DFT results

KScTe2O8 (C2/c) | r2SCAN | absolute value of eQV_zz/h at the scandium nucleus 9.92 MHz | position of the highest-frequency peak in the scandium NQR spectrum 2.12 MHz | tellurium electric field gradient (Vzz) -12.0 ×10²¹ V/m² | EFG asymmetry parameter η at the Te site 0.99
orthorhombic SrSbF5(011) surface (Pbcm), F-terminated, with 2 F beneath, from the bulk band edges | r2SCAN | surface IP 7.2 eV
orthorhombic Sr3Mg4Ga4 (Immm) | r2SCAN | mean Bader charge on strontium atoms 1.30 e | mean Bader charge on magnesium atoms 1.28 e | mean Bader charge on gallium atoms -2.25 e
cubic Co2FeSi (Fm-3m), -3.6% strain along the [001] axis, no transverse cell relaxation | HSEsol (remark: without LO-TO splitting) | top zone-centre optical mode 369 1/cm
anti-NiAs-type niobium nitride, negative charge carriers (e⁻) | HSE06+SOC | thermopower S with 1e+18 carriers/cm³ at 600 K 14 μV/K | thermopower S with 1e+19 carriers/cm³ at 600 K 14 μV/K | thermopower S with 1e+20 carriers/cm³ at 600 K 14 μV/K | thermopower S with 1e+21 carriers/cm³ at 600 K 12 μV/K
CuSbF6 (P3m1) | PBEsol | electronic DOS in a window of about ±0.4 eV centered on the Fermi energy 0.250 states/eV per atom | spin polarisation of the electronic states near the Fermi level -36.83 % | largest single-site spin moment (m_max) 0.658 Bohr magnetons
inverse Heusler Ti2CoAl | WC | electronic DOS in a window of about ±0.2 eV centered on the Fermi energy 1.039 states/eV per atom | mean Fermi speed 1.430 10⁵ m/s | spin polarisation of the electronic states near the Fermi level 99.14 % | largest single-site spin moment (m_max) 1.077 Bohr magnetons
rhombohedral CaNiPd3O8 (R-3m), gap: own | r2SCAN, with independent particles | thickness needed to block 193 nm light to OD 3 79 nm | refractive index n of the film at 193 nm 1.03 | k (film, λ = 193 nm) 1.42
Ca5Al2P6 (Pbam), Ca vacancy, site 4g at 0.18 0.51 0, in the growth that favours it most | r2SCAN with HSE06 band edges (remark: further charges may be stable) | charge-state -2 formation energy (EF at the VB maximum) 2.76 eV
interstitial Cl at the In0.25Ga0.75As/GaAs(001) interface, at a coverage of 1.56 × 10¹⁴ atoms cm⁻² | HSE06 | energy of an interstitial in bulk GaAs relative to the main interface site 0.41 eV | ΔE (interface interstitial minus main interface site) 0.00 eV | energy of an interstitial in bulk In0.25Ga0.75As relative to the main interface site -0.06 eV
trigonal Fe2RhO (P3m1) | r2SCAN | Fermi-level density of states 0.68 per eV per atom
triclinic Sr3Ga3N5(100) surface (P-1), N-terminated, with 2 Sr beneath | r2SCAN | outward relaxation of surface N atoms relative to the slab center -0.04 Å
Pm-3m ZrIr3(111) on P21 Te2O5(001) | r2SCAN+rVV10 with HSE06 band edges (remark: this method failed a lab check: a barrier's change between two metals on one substrate) | barrier height ΦBn 0.62 eV | barrier height ΦBp 2.71 eV
orthorhombic ZnAlCrS4 (Imma) | r2SCAN | effective electron mass in the a direction 0.52 m_0 | electron effective mass along [010] 0.74 m_0 | electron effective mass along the c axis 1.7 m_0
monolayer MoxW1−xSe2 (x = 0.5) stacked on monolayer PtSTe | HSE06 with r2SCAN's spin-orbit shift | computed bandgap of PtSTe 1.23 eV | computed bandgap of Mo0.5W0.5Se2 1.76 eV
monoclinic Co3RhSe8 (C2/m) | r2SCAN+rVV10 | imaginary part of the interband dielectric function at 3 eV 11 | imaginary part of the interband dielectric function at 5 eV 6.2
Y2MgCu3Ge4 (P-4m2) | r2SCAN | electron occupation of the 4p subshell per germanium atom 3.4 | barycentre of the filled part of the Ge 4p band referenced to the Fermi energy -3.24 eV
monoclinic K2ScPaSe4 (P2/m) | r2SCAN+rVV10 | orbital-resolved DOS at EF for Sc 3d (eV⁻¹ per Sc atom) 0.84 | orbital-resolved DOS at EF for Pa 6d (eV⁻¹ per Pa atom) 0.40 | orbital-resolved DOS at EF for Pa 5f (eV⁻¹ per Pa atom) 1.44 | orbital-resolved DOS at EF for Se 4p (eV⁻¹ per Se atom) 0.040
Ba2Cu2NpS5 (C2/m) | r2SCAN | mean Bader charge on barium atoms 1.48 e | mean Bader charge on copper atoms 0.47 e | mean Bader charge on neptunium atoms 1.96 e | mean Bader charge on sulfur atoms -1.17 e
monoclinic CaV2O6 (calcium metavanadate) (C2/m) | HSE06 | computed minimum direct energy gap 4.23 eV
monoclinic CaPmCuSe3 (P21/m) | r2SCAN+rVV10 | hole eff. mass (b direction) 0.38 m_0 | effective hole mass 9° away from the [101] direction 16 m_0 | effective hole mass 5° away from the [10−1] direction 39 m_0
tetragonal Ti3Au (P4/mmm), +2% biaxial strain parallel to (001), zero out-of-plane strain | PBEsol+DMFT | computed E_gap 0.0 eV [experiment: unstrained Ti3Au (A15, Pm-3n): band gap 0 eV (a metal, no gap)]
orthorhombic Ga6AsBi5 (C222) | PBEsol | cell volume per atom 30 Å³/atom
Cd(0001)/MgO(001) (rock salt structure) | r2SCAN+rVV10 (remark: this method failed a lab check: a work of adhesion's change between two substrates) | work of separation 0.47 J/m^2 | adhesion energy Wad (capped at twice the metal's surface energy) 0.47 J/m^2 | contact angle 88 °
cubic CoIr7 (Fm-3m) | r2SCAN | site-projected magnetic moment of Co 2.28 Bohr magnetons
monoclinic ScZrFe2Si2C (Cm) | r2SCAN | modulus of rigidity 95.0 GPa | E 229 GPa | Poisson's coefficient ν 0.21 | mass density 5.50 g/cm³ | bulk modulus under hydrostatic loading 125 GPa | A^U 0.55
orthorhombic Ag2HgSiSe2S2 (Fmm2), selenium vacancy (V_Se) | DD-RSH-CAM (remark: further charges may be stable) | (2+/0) charge transition level above the VBM 0.63 eV | (2+/0) charge transition level below the CBM 0.72 eV
tetragonal Fe2GeO4 (iron orthogermanate) (I41/a) | r2SCAN+U | distance to the convex hull 0.0 meV atom⁻¹ | mass density 5.50 g/cm³ [experiment: Fe2GeO4 (spinel, Fd-3m): density 5.51 g/cm³ (X-ray density, natural brunogeierite)]
rhombohedral Zr3Pb2C2 (R-3m) | r2SCAN | mass density 9.08 g/cm³ | energy of cohesion 6.11 eV atom⁻¹ | DOS(EF) 0.342 per eV per atom
La2CoGaSb (P4/mmm) | r2SCAN+rVV10 | volume-normalised absorption cross-section of a small spherical particle in water over 400–700 nm 12 μm²/μm³ | volume-normalised absorption cross-section of a small spherical particle in water over 700–1350 nm 4.9 μm²/μm³
orthorhombic FrPH2 (Pmmn) | r2SCAN+rVV10 shifted to the HSE06 gap | computed excess of the optical onset over the energy gap 0.04 eV | lowest photon energy with direct absorption coefficient α_dir ≥ 10 μm⁻¹ 3.78 eV | absorption coefficient at 589 nm from direct transitions 0.00 per μm | theoretical maximum power conversion efficiency of a 0.5 μm thick solar cell from direct absorption 9.8 %
Ba3Mo2O9 (R-3c), temperature: 900, bands: hse06, carriers: electrons, doping: 19 | phonons at Γ and the response to a field (r2SCAN) | static dielectric constant used in AMSET 17.7 | effective energy of the polar optical phonons 42 meV